Crystal & Space group & Theory & Remark & Magnetic moment [μB per formula unit] \\
\hline
Ni3TiLi4O8 & C2/m, monoclinic & PBE+U & another spin order may be lower & 4.0 \\
Ni6Ca2P5 & I4/mmm, tetragonal & r²SCAN & - & 0.00 \\